{"compound": "AgHF2", "space_group": "P4/mmm", "method": "HSE06 hybrid DFT", "computed smallest direct gap [eV]": 3.66}